Calculated properties

With DFT-r2SCAN, we obtain for the (100) surface of monoclinic rubidium diuranate (Rb<sub>2</sub>U<sub>2</sub>O<sub>7</sub>) (P2<sub>1</sub>/c) (Rb termination above O) a displacement of surface rubidium atoms away from the middle of the slab of -0.46 Å.
With r²SCAN+rVV10, we obtain for the cubic La<sub>3</sub>Se<sub>4</sub>(110) surface (I-43d) (half a layer of Se termination above La) a displacement of surface selenium atoms away from the middle of the slab of -0.04 Å.